hexagonal Al3Pt2RhSc3 (P-62m) / r²SCAN / E_f: -1.11 eV atom⁻¹